Simulation summary

With r2SCAN+rVV10, we obtain for Cu₃TaPo₄ in P4̄3m, no. 215 an atomic volume of 27.4 A^3/atom.